[r2SCAN+rVV10] tetragonal zinc telluride ZnTe (P4/nmm): magnetic moment per formula unit = 0.00 μB
[PBEsol] rhombohedral intermetallic Pd2Ni3 (R-3m) (remark: other calculations of this phase find no net moment): magnetic moment = 2.76 μB per formula unit
[r2SCAN] tetragonal vanadium tungsten antimonide VW4Sb (P4/nmm): total magnetization = 0.00 μB per formula unit
[r2SCAN] Cs2SiSe4 (C2/m): net magnetic moment = 0.00 μB per formula unit
[r2SCAN+rVV10] orthorhombic lanthanum aluminum telluride LaAl3Te6 (I222): magnetic moment = 0.00 μB/formula unit
[r2SCAN] Ta3Nb4V (Im-3m): magnetic moment per formula unit = 0.00 μB
[WC] MnCo7 (Fm-3m): net moment per formula unit = 13.57 μB
[r2SCAN] triclinic intermetallic Cu7Zn4Sn (P-1): magnetic moment per formula unit = 0.00 μB